formula & space group & functional & result \\
\hline
Ti$_2$Co$_2$SnSb & I$\bar{4}$2d, no. 122 & GGA-PBE & unit cell volume 415.4 Å³; number of formula units Z 4 \\
HfFe$_5$B$_2$ & Immm, no. 71 & r²SCAN & unit cell volume 176.6 Å³; number of formula units Z 2; volume per atom 11.04 Å³ \\
CrPd$_2$Au$_6$ & C2/m, no. 12 & MACE-MPA-0 (machine-learned potential) & unit cell volume 308.6 Å³; number of formula units Z 2 \\
HfZrZn$_4$ & F$\bar{4}$3m, no. 216 & r²SCAN & unit cell volume 392.4 Å³; number of formula units Z 4 \\
Ti2HfCN2 & Immm & r²SCAN & unit cell volume (12 atoms) 126.1 Å³ \\
Cu & Fm-3m & PW91 & unit cell volume (4 atoms) 46.88 Å³ \\
HgCN5H2 & P21/c & r²SCAN+rVV10 & unit cell volume (Z = 4) 423.4 Å³ \\
HgBi$_2$ & P$\bar{3}$m1, no. 164 & PET-MAD-S 1.6 (machine-learned potential) & unit cell volume (Z = 1) 100.2 Å³; volume per atom 33.39 Å³ \\
RbBrCl$_2$ & R$\bar{3}$m, no. 166 & r²SCAN & unit cell volume (hexagonal axes, 12 atoms) 366.8 Å³ \\
ScVNi$_2$ & P4/mmm, no. 123 & GGA-PBEsol & unit cell volume 54.25 Å³; number of atoms in the cell 4 \\
GeBi$_2$S$_4$ & R$\bar{3}$m, no. 166 & r²SCAN+rVV10 & unit cell volume (hexagonal axes, 21 atoms) 509.9 Å³ \\
MgCrO4 & I41/amd & GGA-PBEsol & unit cell volume (24 atoms) 268.5 Å³ \\